Computed values

| formula | space group | functional | result |
|---|---|---|---|
| tetragonal LaNi4Pd8 | I4/mmm, no. 139 | r2SCAN | saturation magnetization 0.28 T; spin polarization of the density of states at the Fermi level -66 % |
| NaAgVBr6 | C2 | r²SCAN+U+rVV10 | saturation magnetization 0.047 T |
| hexagonal Ti5Cu | P-62m, no. 189 | r2SCAN | saturation magnetization 0.15 T; spin polarization of the density of states at the Fermi level -63 % |
| monoclinic Ag2(HF)2(HF2)F2 | C2/c, no. 15 | r2SCAN | saturation magnetization 0.072 T |
| tetragonal ScTiNi14 | P4/mmm, no. 123 | r2SCAN | saturation magnetization 0.46 T; spin polarization of the density of states at the Fermi level -80 % |
| hexagonal Y2Ru3Ga | P6_3/mmc, no. 194 | r2SCAN | saturation magnetization 0.24 T; spin polarization of the density of states at the Fermi level 6 % |
| tetragonal Fr3CuCl5 | I4/mcm, no. 140 | r²SCAN+rVV10 | saturation magnetization 0.038 T |
| FeNi12Zn3 | P4/mmm | r2SCAN | saturation magnetization 0.62 T; spin polarization of the density of states at the Fermi level -49 % |